Computed values

crystal; symmetry; system; theory; excess volume of the cell with one added S atom over the pristine cell [Å³]; Δμ_tot of the cell upon incorporation of a single S atom [Bohr magnetons]
Cu7Ge; Fm-3m; interstitial S; DFT-r2SCAN; 25.2; 0.00